We ran HSE06+D3 on C8H6N2O2S4 in P-1 (at 0.5 GPa) and found that its calculated E_g (direct) is 1.967 eV.
When LiCa₂AsO in P4/mmm is calculated with CAM-B3LYP, the calculated E_g (direct) is 3.829 eV.
We ran HSEsol on BaAgAlF₆ in P312 (pressure: 6 GPa) and found that its calculated E_g (direct) is 5.001 eV and its median photon energy hν for optical transitions is 16.70 eV.
When Sr₂BO₃Br in P321 is calculated with hybrid DFT (HSE06), the calculated E_g (direct) is 4.114 eV.